When K2RbIrH6 (Fm-3m, no. 225) is calculated with r2SCAN+D3(BJ)-ATM, the average ε_∞ is 3.176, the direction-averaged n(0) is 1.782 and the linear birefringence (e-ray index minus o-ray index) is 0.000.
We ran r²SCAN on wurtzite-derived Mg2SbN3 and found that its average ε_∞ is 4.985 and its direction-averaged n(0) is 2.233.
When SnHfSiGeO7 (P1) is calculated with r2SCAN+D3(BJ)-ATM, the average ε_∞ is 3.971 and the direction-averaged n(0) is 1.993.
When K3Sc3Se2STe3 (Cm, no. 8) is calculated with r²SCAN, the average ε_∞ is 6.603 and the direction-averaged n(0) is 2.570.
We ran PBEsol on Mg2ZnCdPt2O8 (Imm2, no. 44) (+0.5% uniaxial deformation along [010]) (remark: doubtful) and found that its average ε_∞ is 5.392 and its direction-averaged n(0) is 2.322.
When BaTiF6 (Fm-3m, no. 225) is calculated with AM05, the average ε_∞ is 2.046, the direction-averaged n(0) is 1.430 and the linear birefringence (e-ray index minus o-ray index) is 0.000.
We ran r²SCAN on Mg3Zn2Te5 (I-4m2) and found that its average ε_∞ is 5.971 and its direction-averaged n(0) is 2.444.
We ran r²SCAN on RbKAu4P2 (I-4, no. 82) (remark: doubtful) and found that its average ε_∞ is 9.711 and its direction-averaged n(0) is 3.116.
When Cs3Tl2InO6 (C2/m, no. 12) is calculated with PBEsol, the average ε_∞ is 5.358 and the direction-averaged n(0) is 2.315.
When NaH3N3C3O3Cl (R3m) (-2.25% biaxial strain in the (0001) plane, other dimensions held) is calculated with r2SCAN+D4, the average ε_∞ is 2.378, the direction-averaged n(0) is 1.542 and the linear birefringence (e-ray index minus o-ray index) is -0.240.